Calculated properties

| compound | space group | theory | result |
|---|---|---|---|
| LaCu2Si2 | I4/mmm | r2SCAN | Cu NQCC (absolute value) 7.83 MHz; frequency of the uppermost Cu NQR line 3.92 MHz; electric field gradient Vzz at Si 2.12 ×10²¹ V/m²; Si quadrupolar asymmetry parameter ηQ 0.00 |
| LuNiF6 | C2/m | r2SCAN+U | Ni NQCC (absolute value) 64.2 MHz; frequency of the uppermost Ni NQR line 32.1 MHz |
| LiBaNb2O6F | I-4m2 | r2SCAN | Ba NQCC (absolute value) 26.3 MHz; frequency of the uppermost Ba NQR line 13.1 MHz; electric field gradient Vzz at Nb 9.13 ×10²¹ V/m²; Nb quadrupolar asymmetry parameter ηQ 0.04; Nb NQCC (absolute value) 70.6 MHz; frequency of the uppermost Nb NQR line 11.8 MHz |
| C12H8Br2O | Ccc2 | r2SCAN+rVV10 | Br NQCC (absolute value) 563 MHz; frequency of the uppermost Br NQR line 282 MHz |
| GaTi2V2Se8 | Imm2 | r2SCAN | Ti NQCC (absolute value) 11.7 MHz; frequency of the uppermost Ti NQR line 2.49 MHz; electric field gradient Vzz at V -2.56 ×10²¹ V/m²; V quadrupolar asymmetry parameter ηQ 0.76; V NQCC (absolute value) 3.22 MHz; frequency of the uppermost V NQR line 0.646 MHz |
| Sc4Ni2InGe4 | C2/m | r2SCAN | In NQCC (absolute value) 82.1 MHz; frequency of the uppermost In NQR line 12.6 MHz |
| CsUOBr4 | C2/m | r2SCAN+rVV10 | O NQCC (absolute value) 1.53 MHz; frequency of the uppermost O NQR line 0.457 MHz |
| Hf2Ni2InSb | I-42d | r2SCAN | Ni NQCC (absolute value) 9.49 MHz; frequency of the uppermost Ni NQR line 5.44 MHz; electric field gradient Vzz at In -1.16 ×10²¹ V/m²; In quadrupolar asymmetry parameter ηQ 0.00; In NQCC (absolute value) 21.7 MHz; frequency of the uppermost In NQR line 3.62 MHz |
| Co2Zn | I4/mmm | r2SCAN | Zn NQCC (absolute value) 5.91 MHz; frequency of the uppermost Zn NQR line 1.77 MHz |
| BaPd2O4 | I41/a | r2SCAN | O NQCC (absolute value) 4.26 MHz; frequency of the uppermost O NQR line 1.26 MHz |
| CaMnB4 | Pbam | r2SCAN | Mn NQCC (absolute value) 31.1 MHz; frequency of the uppermost Mn NQR line 9.24 MHz |
| CaPd2Al | R-3m | r2SCAN | Pd NQCC (absolute value) 116 MHz; frequency of the uppermost Pd NQR line 34.8 MHz; electric field gradient Vzz at Al 3.71 ×10²¹ V/m²; Al quadrupolar asymmetry parameter ηQ 0.00; Al NQCC (absolute value) 13.1 MHz; frequency of the uppermost Al NQR line 3.94 MHz |
| Nb2MoIn | P4/mmm | r2SCAN | Mo NQCC (absolute value) 4.25 MHz; frequency of the uppermost Mo NQR line 1.27 MHz; electric field gradient Vzz at In -3.27 ×10²¹ V/m²; In quadrupolar asymmetry parameter ηQ 0.00; In NQCC (absolute value) 61.1 MHz; frequency of the uppermost In NQR line 10.2 MHz |
| ScInAl | P-6m2 | r2SCAN | In NQCC (absolute value) 172 MHz; frequency of the uppermost In NQR line 28.7 MHz; electric field gradient Vzz at Al 0.92 ×10²¹ V/m²; Al quadrupolar asymmetry parameter ηQ 0.00; Al NQCC (absolute value) 3.25 MHz; frequency of the uppermost Al NQR line 0.975 MHz |
| Cs2U2TiS6 | C2/m | r2SCAN+rVV10 | Ti NQCC (absolute value) 19.5 MHz; frequency of the uppermost Ti NQR line 4.12 MHz |
| CrGeON | Pmc21 | r2SCAN | Ge NQCC (absolute value) 30.5 MHz; frequency of the uppermost Ge NQR line 4.92 MHz; electric field gradient Vzz at O 11.5 ×10²¹ V/m²; O quadrupolar asymmetry parameter ηQ 0.70; O NQCC (absolute value) 7.15 MHz; frequency of the uppermost O NQR line 1.99 MHz |